DFT results

rev-vdW-DF2 run on Hf3NbSe8 [P-6m2] finished: unit cell volume = 283.6 Å³, number of atoms in the cell = 12, volume per atom = 23.63 Å³
r2SCAN meta-GGA run on Na6MgO4 [P63mc] finished: unit cell volume = 287.1 Å³, number of formula units Z = 2
revPBE run on Sr3SiS [P3m1] finished: unit cell volume = 194.9 Å³, number of formula units Z = 1
LAK run on Sr2GaTaO6 [Fm-3m] finished: unit cell volume = 503.9 Å³, number of atoms in the cell = 40